compound; space group; method; computed bandgap in the monolayer limit [eV]
monoclinic BiInTeS2; P21/m, #11; HSE06; 1.79